First-principles data

| formula | symmetry | theory | result |
|---|---|---|---|
| trigonal Sc4In2CN | P-3m1, no. 164 | PET-MAD-S 1.6 (machine-learned potential) | unit cell volume (Z = 1) 141.6 Å³ |
| Cs2TcF6 | P-3m1 | DFT-PBEsol | unit cell volume (Z = 1) 165.5 Å³ |
| pyroxmangite (manganese metasilicate) | - | r²SCAN+U | unit cell volume 811.3 Å³; number of formula units Z 14 |
| Ti3FeRh2 | P4/mmm | HSEsol | unit cell volume (6 atoms) 82.00 Å³; volume per atom 13.67 Å³ |